Calculated properties

revPBE predicts that A15 Nb₃Sb has a cell volume (Z = 2) of 149.8 Å³.
DFT (r2SCAN) gives AuBaP (space group I4̄m2, No. 119) a volume of the unit cell (Z = 4) of 309.8 Å³.